Formula; Symmetry; Method; Result
La2PoO2; I4/mmm; r²SCAN; "energy above hull 0.0 meV/atom; cohesive energy 6.35 eV/atom; density 7.44 g/cm³; formation energy with spin-orbit coupling -3.160 eV/atom"
Sr3Ti2O7(001) with a Ge(100) overlayer; -; r2SCAN+rVV10 with HSE06 band edges; "valence offset (film less substrate) 3.58 eV; conduction offset (film less substrate) 0.80 eV"